r²SCAN run on Pd7Te (Fm-3m) finished: unit cell volume (Z = 4) = 501.4 Å³, volume per atom = 15.67 Å³
r2SCAN+U+rVV10 run on Cs2InTiCl6 (Immm) finished: cell volume = 625.0 Å³, number of formula units Z = 2
GGA-PBEsol run on Cu2ZnSnS4 (Ama2) finished: cell volume (Z = 4) = 622.5 Å³, volume per atom = 19.45 Å³
LDA run on K2VCl3F (Immm) (remark: not the ground state) finished: cell volume V (14 atoms) = 298.9 Å³
GGA-PBE run on NaBrF2 (I-4m2) finished: conventional cell volume (8 atoms) = 201.8 Å³, volume per atom = 25.23 Å³
GGA-PBEsol run on Cs2CuAsBr6 (P4/mmm) finished: unit cell volume = 296.7 Å³, number of atoms in the cell = 10
GAM run on La3Tl3S3TeSe2 (Cm) finished: cell volume V = 818.4 Å³, number of formula units Z = 2, volume per atom = 34.10 Å³
GGA-PBEsol run on CsAuSe3 (C2/c) finished: volume of the unit cell = 603.8 Å³, number of formula units Z = 4
MACE-MPA-0 (machine-learned potential) run on VSi4C5 (R3m) finished: unit-cell volume (hexagonal axes, Z = 3) = 323.8 Å³
r²SCAN run on BaAgZn (P-6m2) finished: conventional cell volume (Z = 1) = 86.97 Å³
PBE0 run on CsPbBiF6 (P3m1) finished: unit-cell volume (9 atoms) = 175.9 Å³, volume per atom = 19.54 Å³
HSE run on Rb2AgRhCl6 (Fm-3m) finished: cell volume (40 atoms) = 1038 Å³, volume per atom = 25.94 Å³
GGA-PBE run on LaFeNi8Ge4 (Fmm2) finished: volume of the conventional unit cell (112 atoms) = 1510 Å³, volume per atom = 13.48 Å³
r²SCAN run on BaCuCmO2(BO3) (P4bm) finished: volume of the conventional unit cell (18 atoms) = 226.8 Å³, volume per atom = 12.60 Å³
GGA-PBE run on NaLiClI (P4/mmm) finished: unit cell volume = 104.2 Å³, number of formula units Z = 1, volume per atom = 26.06 Å³
HSE run on Sr2AuO4 (I4/mmm) finished: volume of the unit cell (Z = 2) = 206.0 Å³
optB88-vdW run on MgZn7S5Se3 (P3m1) finished: cell volume V = 353.2 Å³, number of formula units Z = 1, volume per atom = 22.07 Å³
HSE run on K2Li4PSb (Pmm2) finished: unit-cell volume = 196.5 Å³, number of atoms in the cell = 8, volume per atom = 24.57 Å³
GGA-PBE run on Na2TaNbO6 (R-3) finished: volume of the unit cell (hexagonal axes) = 365.5 Å³, number of formula units Z = 3
HSE06+D3 run on CsCuS6 (P-1) finished: volume of the conventional unit cell (Z = 4) = 769.0 Å³
PET-MAD-S 1.6+D3(BJ) (machine-learned potential) run on CaAgP (P-62m) finished: volume of the unit cell (Z = 3) = 175.0 Å³, volume per atom = 19.45 Å³
r²SCAN run on V4S3O3 (C2) finished: unit-cell volume = 288.6 Å³, number of atoms in the cell = 20
r2SCAN+rVV10 run on YCuAu2 (Pmmn) finished: unit cell volume (8 atoms) = 147.2 Å³
GGA-PBEsol run on MoWGa4Sb2O16 (Immm) finished: unit cell volume = 521.2 Å³, number of formula units Z = 2, volume per atom = 10.86 Å³
r2SCAN+rVV10 run on Bi2SnTe4 (R-3m) finished: cell volume V (hexagonal axes) = 711.7 Å³, number of formula units Z = 3
r2SCAN+D4 run on indium monosulfide (R-3m) finished: unit cell volume (hexagonal axes, Z = 6) = 320.1 Å³
r²SCAN run on CrFeAs (F-43m) finished: unit cell volume (12 atoms) = 182.0 Å³, volume per atom = 15.17 Å³
GGA-PBEsol run on Sc2Rh4PbAl (P4/mmm) finished: unit cell volume (8 atoms) = 125.4 Å³
r2SCAN+rVV10 run on Y2AgAuS4 (P-6m2) finished: unit cell volume = 211.0 Å³, number of formula units Z = 1
r²SCAN run on NiCu3Al2 (Cmmm) finished: cell volume V = 145.1 Å³, number of atoms in the cell = 12
r²SCAN run on calcium scandate (Cmcm) finished: unit-cell volume = 331.4 Å³, number of atoms in the cell = 28, volume per atom = 11.83 Å³
r²SCAN run on Ba24Sr7PrO32 (R3m) finished: volume of the unit cell (hexagonal axes) = 3911 Å³, number of atoms in the cell = 192